Q: What does LAK give for monoclinic rhodium silicide in P2₁/c?
A: The E_f is -0.7 eV per atom.
Measurements on RhSi (P213) find a formation enthalpy of -122.17 kJ/mol.

Q: What does r²SCAN give for rhombohedral Cu₃Ba₂ in R3̄m?
A: The E_f is 0.1 eV per atom.

Task: estimate the GGA-PBEsol result for monoclinic CuRbO₂ in C2/c.
Answer: E_f -1.0 eV per atom

Q: What does r²SCAN give for monoclinic Nb₂ZrO₇ in C2/c?
A: The E_f is -3.1 eV per atom.

Task: estimate the r²SCAN result for orthorhombic SnZr₃Ge₃ in Immm (no spin).
Answer: E_f -0.6 eV per atom

Q: What does GGA-PBEsol give for trigonal SnCd₂O₃ in P3̄m1?
A: The E_f is -1.0 eV per atom.

Q: What does r²SCAN give for ZrIrPd2 in P4/mmm?
A: The E_f is -0.8 eV per atom.

Q: What does r2SCAN+rVV10 give for hexagonal vanadium disulfide in P6₃mc?
A: The E_f is -1.1 eV per atom.

Task: estimate the r²SCAN result for tetragonal ordered YAu₂In₀.₅Ga₁.₅ in P4̄m2.
Answer: E_f -0.6 eV per atom

Q: What does r²SCAN give for tetragonal HgCuAgSiTe₄ in I4̄?
A: The E_f is -0.1 eV per atom.

Task: estimate the r²SCAN result for tetragonal ZnFeCr₂N in P4/mmm.
Answer: E_f -0.2 eV per atom

Task: estimate the r²SCAN result for orthorhombic Co₄MnTiGe₂ in Amm2 (no spin).
Answer: E_f 0.0 eV per atom

Q: What does r2SCAN+rVV10 give for monoclinic CdRbI₂Cl in P2₁/m?
A: The E_f is -1.3 eV per atom.

Q: What does vdW-DF-C09 give for trigonal BiTa₂Li₃O₉ in P3̄m1 (remark: doubtful: it includes the strain energy of another functional's geometry)?
A: The E_f is -2.2 eV per atom.

Task: estimate the r²SCAN result for monoclinic Y₆SbAs₂P₃ in C2/m.
Answer: E_f -1.7 eV per atom

Q: What does r²SCAN give for AlTi2V2S8 in Imm2?
A: The E_f is -1.4 eV per atom.

Task: estimate the MACE-MPA-0 (machine-learned potential) result for trigonal Ti₂TaCa₃O₉ in P3̄m1.
Answer: E_f -3.2 eV per atom

Q: What does r²SCAN give for tetragonal Cu₂La₄O in I4/mmm?
A: The E_f is -0.9 eV per atom.

Task: estimate the LAK result for tetragonal TlInSe2 in I4/mcm.
Answer: E_f -0.7 eV per atom

Task: estimate the RPA@r2SCAN result for tetragonal Ir₂LaB₂C in I4/mmm.
Answer: E_f -0.6 eV per atom

Task: estimate the r2SCAN+rVV10 result for rhombohedral Ba₃As in R3̄m.
Answer: E_f -0.8 eV per atom

Task: estimate the r²SCAN result for monoclinic Rh₁₅Te₁₆ in P2/m.
Answer: E_f -0.4 eV per atom

Task: estimate the r²SCAN result for orthorhombic NbMg₂AcN₄ in Pmn2₁.
Answer: E_f -1.3 eV per atom

Task: estimate the GGA-PBEsol result for β-NbNO.
Answer: E_f -1.9 eV per atom